According to r²SCAN, monoclinic Cu3Sr3Si (C2/m) has a Drude plasma energy ħΩ_p of 2.41 eV, an rms Fermi velocity ⟨v_F²⟩^(1/2) of 3.57 ×10⁵ m/s, a product of electrical resistivity ρ and carrier mean free path λ of 32.8 ×10⁻¹⁶ Ω m², an ωp,min of 1.49 eV, a largest intraband plasma frequency of 2.81 eV and a figure of merit ρλ along the optimal transport axis of 25.3 ×10⁻¹⁶ Ω m².
At the r²SCAN level, rhombohedral Ga2AgBa (R-3m) shows a Drude plasma energy ħΩ_p of 4.42 eV, an rms Fermi velocity ⟨v_F²⟩^(1/2) of 5.47 ×10⁵ m/s, a product of electrical resistivity ρ and carrier mean free path λ of 16.3 ×10⁻¹⁶ Ω m², an ωp,min of 2.59 eV, a largest intraband plasma frequency of 5.09 eV and a figure of merit ρλ along the optimal transport axis of 13.1 ×10⁻¹⁶ Ω m².
According to r²SCAN, cubic Cr2Hf (Fd-3m) has a Drude plasma energy ħΩ_p of 1.79 eV, an rms Fermi velocity ⟨v_F²⟩^(1/2) of 2.19 ×10⁵ m/s and a product of electrical resistivity ρ and carrier mean free path λ of 35.8 ×10⁻¹⁶ Ω m².
According to r²SCAN, Ba3RhSn3 (C2/m) has a Drude plasma energy ħΩ_p of 2.18 eV, an rms Fermi velocity ⟨v_F²⟩^(1/2) of 3.82 ×10⁵ m/s, a product of electrical resistivity ρ and carrier mean free path λ of 43.4 ×10⁻¹⁶ Ω m², an ωp,min of 1.17 eV, a largest intraband plasma frequency of 2.82 eV and a figure of merit ρλ along the optimal transport axis of 25.2 ×10⁻¹⁶ Ω m².
According to r²SCAN, MgIrZnSi (P-6m2) has a Drude plasma energy ħΩ_p of 5.49 eV, an rms Fermi velocity ⟨v_F²⟩^(1/2) of 10.7 ×10⁵ m/s, a product of electrical resistivity ρ and carrier mean free path λ of 18.1 ×10⁻¹⁶ Ω m², an ωp,min of 1.25 eV, a largest intraband plasma frequency of 6.66 eV and a figure of merit ρλ along the optimal transport axis of 12.3 ×10⁻¹⁶ Ω m².
At the r²SCAN level, tetragonal Ir4Ru5Nb4 (I4/m) shows a Drude plasma energy ħΩ_p of 3.31 eV, an rms Fermi velocity ⟨v_F²⟩^(1/2) of 3.20 ×10⁵ m/s, a product of electrical resistivity ρ and carrier mean free path λ of 15.9 ×10⁻¹⁶ Ω m², an ωp,min of 2.86 eV, a largest intraband plasma frequency of 4.05 eV and a figure of merit ρλ along the optimal transport axis of 10.2 ×10⁻¹⁶ Ω m².
At the r²SCAN level, hexagonal AlNi2Sr (P6_3/mmc) shows a Drude plasma energy ħΩ_p of 4.77 eV, an rms Fermi velocity ⟨v_F²⟩^(1/2) of 5.28 ×10⁵ m/s, a product of electrical resistivity ρ and carrier mean free path λ of 12.0 ×10⁻¹⁶ Ω m², an ωp,min of 2.09 eV, a largest intraband plasma frequency of 5.65 eV and a figure of merit ρλ along the optimal transport axis of 8.69 ×10⁻¹⁶ Ω m².
According to r²SCAN, Ba3Au2 (P-3m1) has a Drude plasma energy ħΩ_p of 3.22 eV, an rms Fermi velocity ⟨v_F²⟩^(1/2) of 4.89 ×10⁵ m/s, a product of electrical resistivity ρ and carrier mean free path λ of 24.0 ×10⁻¹⁶ Ω m², an ωp,min of 3.10 eV, a largest intraband plasma frequency of 3.45 eV and a figure of merit ρλ along the optimal transport axis of 21.8 ×10⁻¹⁶ Ω m².
According to r²SCAN, cubic GaPtSb (F-43m) has a Drude plasma energy ħΩ_p of 5.69 eV, an rms Fermi velocity ⟨v_F²⟩^(1/2) of 9.10 ×10⁵ m/s and a product of electrical resistivity ρ and carrier mean free path λ of 14.3 ×10⁻¹⁶ Ω m².
According to r²SCAN, tetragonal IrYGe (P4/nmm) has a Drude plasma energy ħΩ_p of 2.53 eV, an rms Fermi velocity ⟨v_F²⟩^(1/2) of 3.46 ×10⁵ m/s, a product of electrical resistivity ρ and carrier mean free path λ of 27.7 ×10⁻¹⁶ Ω m², an ωp,min of 2.44 eV, a largest intraband plasma frequency of 2.70 eV and a figure of merit ρλ along the optimal transport axis of 27.3 ×10⁻¹⁶ Ω m².
According to r²SCAN, tetragonal ZnRu2Nb (P4/mmm) has a Drude plasma energy ħΩ_p of 4.75 eV, an rms Fermi velocity ⟨v_F²⟩^(1/2) of 5.54 ×10⁵ m/s, a product of electrical resistivity ρ and carrier mean free path λ of 12.8 ×10⁻¹⁶ Ω m², an ωp,min of 3.61 eV, a largest intraband plasma frequency of 5.23 eV and a figure of merit ρλ along the optimal transport axis of 10.6 ×10⁻¹⁶ Ω m².
According to r²SCAN, tetragonal AlAgPd2 (P4/mmm) has a Drude plasma energy ħΩ_p of 6.94 eV, an rms Fermi velocity ⟨v_F²⟩^(1/2) of 9.92 ×10⁵ m/s, a product of electrical resistivity ρ and carrier mean free path λ of 10.9 ×10⁻¹⁶ Ω m², an ωp,min of 6.37 eV, a largest intraband plasma frequency of 7.95 eV and a figure of merit ρλ along the optimal transport axis of 9.03 ×10⁻¹⁶ Ω m².
According to r²SCAN, monoclinic Ga3IrZr2 (Cm) has a Drude plasma energy ħΩ_p of 3.08 eV, an rms Fermi velocity ⟨v_F²⟩^(1/2) of 3.43 ×10⁵ m/s, a product of electrical resistivity ρ and carrier mean free path λ of 19.5 ×10⁻¹⁶ Ω m², an ωp,min of 2.71 eV, a largest intraband plasma frequency of 3.49 eV and a figure of merit ρλ along the optimal transport axis of 15.6 ×10⁻¹⁶ Ω m².
According to r²SCAN, tetragonal AlAuNi (I4mm) has a Drude plasma energy ħΩ_p of 6.82 eV, an rms Fermi velocity ⟨v_F²⟩^(1/2) of 8.22 ×10⁵ m/s, a product of electrical resistivity ρ and carrier mean free path λ of 8.81 ×10⁻¹⁶ Ω m², an ωp,min of 6.19 eV, a largest intraband plasma frequency of 7.12 eV and a figure of merit ρλ along the optimal transport axis of 8.14 ×10⁻¹⁶ Ω m².
According to r²SCAN, cubic GaZrRu2 (Fm-3m) has a Drude plasma energy ħΩ_p of 4.69 eV, an rms Fermi velocity ⟨v_F²⟩^(1/2) of 3.78 ×10⁵ m/s and a product of electrical resistivity ρ and carrier mean free path λ of 9.08 ×10⁻¹⁶ Ω m².
According to r²SCAN, Mg3Pd6Pt (P21/m) has a Drude plasma energy ħΩ_p of 3.13 eV, an rms Fermi velocity ⟨v_F²⟩^(1/2) of 3.37 ×10⁵ m/s, a product of electrical resistivity ρ and carrier mean free path λ of 19.8 ×10⁻¹⁶ Ω m², an ωp,min of 2.77 eV, a largest intraband plasma frequency of 3.42 eV and a figure of merit ρλ along the optimal transport axis of 16.5 ×10⁻¹⁶ Ω m².